r2SCAN run on Mo2SiO6 (P21) finished: volume = 11.6 Å³/atom